Simulation summary

| crystal | symmetry | method | result |
|---|---|---|---|
| CdBe₂Se₃ | Cc, monoclinic | PET-OMAD-S (machine-learned potential) | volume of the unit cell (Z = 4) 480.2 Å³ |
| zircon-type ScVO₄ | - | r²SCAN | volume of the unit cell (Z = 4) 281.0 Å³ |
| BaNi₂TiO₆ | Cm, monoclinic | r2SCAN+U | volume of the unit cell (160 atoms) 1856 Å³ |
| NaTiHg | Pbcm, orthorhombic | r²SCAN | volume of the unit cell (60 atoms) 1348 Å³ |
| AgCd₂InS₄ | I4̄2m, tetragonal | r2SCAN+D3(BJ)-ATM | volume of the unit cell 395.5 Å³; number of formula units Z 2 |
| SrPtAl2 | R-3m | HISS | volume of the unit cell (hexagonal axes, 12 atoms) 275.4 Å³ |
| Sn₂PbSi | P6̄m2, hexagonal | LDA | volume of the unit cell (8 atoms) 240.8 Å³; volume per atom 30.10 Å³ |
| GeCO₄ | F4̄3m, cubic | PBE | volume of the unit cell 366.0 Å³; number of atoms in the cell 24; volume per atom 15.25 Å³ |
| U(BO₃)₂ | C2/m, monoclinic | r2SCAN+rVV10 | volume of the unit cell (18 atoms) 246.4 Å³ |
| CoCrAs₂ | Pmn2₁, orthorhombic | r²SCAN | volume of the unit cell (8 atoms) 121.0 Å³; volume per atom 15.12 Å³ |
| YAlO₃ | Imma, orthorhombic | MACE-MPA-0 (machine-learned potential) | volume of the unit cell (Z = 4) 208.4 Å³; volume per atom 10.42 Å³ |
| Cu₂ScAlSe₄ | I4̄2m, tetragonal | PET-MAD-S 1.6 (machine-learned potential) | volume of the unit cell 365.5 Å³; number of atoms in the cell 16 |